DFT results

Within HSE06, amorphous (SiO2)0.907(Y2O3)0.06(Al2O3)0.033 (remark: a learned potential made the glass) is found to have a calculated gap with tail states of 6.004 eV.
Within r2SCAN, amorphous Si0.42Al0.35Y0.23O1.44N0.18 (remark: a learned potential made the glass) is found to have a calculated gap with tail states of 3.881 eV.
amorphous Si0.78Al0.22ON0.59 was studied in HSE06 (remark: a learned potential made the glass), where its calculated gap with tail states equals 4.815 eV.
Within HSE06, amorphous Si0.39Al0.37La0.24O0.94N0.5 (remark: a learned potential made the glass) is found to have a calculated gap with tail states of 4.346 eV.
amorphous Si0.62Al0.38O1.12N0.46 was studied in HSE06 (remark: a learned potential made the glass), where its calculated gap with tail states equals 4.368 eV.